r2SCAN+rVV10 predicts that CrLi4Mn3O8 in R-3m has a magnetic moment per formula unit of 9.00 μB.
r²SCAN gives CaKP in P4/nmm a magnetic moment per formula unit of 0.00 μB.
r²SCAN gives Ir3Y5 in P4/ncc a magnetic moment per formula unit of 0.00 μB.
r²SCAN predicts that Al4MnPt2 in R-3m has a magnetic moment per formula unit of 0.00 μB.
r²SCAN gives Co6PdSn4 in P3m1 (remark: another spin order may be lower) a magnetic moment per formula unit of 7.97 μB.
LDA predicts that MnNiSe2 in R3m has a magnetic moment per formula unit of 3.13 μB.
r2SCAN+U predicts that FeO2Tl in Pnma has a magnetic moment per formula unit of 0.00 μB.
r²SCAN gives HfSn4Ta3 in Fmmm a magnetic moment per formula unit of 0.00 μB.
optB86b-vdW+SOC predicts that Ti2CoAl3 in P63/mmc has a magnetic moment per formula unit of 1.69 μB.
r2SCAN+rVV10 predicts that CoCr2CuTe6 in Pmm2 (remark: the magnetic order is undecided) has a magnetic moment per formula unit of 5.49 μB.
r²SCAN gives BaBe3O4 in P-62c a magnetic moment per formula unit of 0.00 μB.
r²SCAN predicts that BiNaSe2 in R-3m has a magnetic moment per formula unit of 0.00 μB.
r²SCAN predicts that NiBe3 in Fm-3m has a magnetic moment per formula unit of 0.00 μB.
r²SCAN predicts that CaGa2IrRu in P4/nmm has a magnetic moment per formula unit of 1.0 μB.
HSE gives BiGeMgO6Y in P21 a magnetic moment per formula unit of 0.00 μB.
GGA-PBEsol gives InSnTe in P3m1 a magnetic moment per formula unit of 0.00 μB.
r²SCAN predicts that F6KV in R-3 has a magnetic moment per formula unit of 0.00 μB.
r²SCAN gives Cs3Ag2O4 in Cmcm a magnetic moment per formula unit of 0.00 μB.
r2SCAN+U predicts that FeHMn2O6 in P21 has a magnetic moment per formula unit of 0.00 μB.
MN15 predicts that F6NiSr2 in P-3m1 (remark: another spin order may be lower) has a magnetic moment per formula unit of 2.00 μB.
r²SCAN predicts that Ga3Sc5 in P63/mcm has a magnetic moment per formula unit of 0.00 μB.
r²SCAN gives LaFeGa5Ge in P4mm a magnetic moment per formula unit of 0.00 μB.
HSE12s predicts that MnIrCoSn in F-43m has a magnetic moment per formula unit of 5.83 μB.
r2SCAN+rVV10 gives AcCuO6Se in P312 (remark: another spin order may be lower) a magnetic moment per formula unit of 2.00 μB.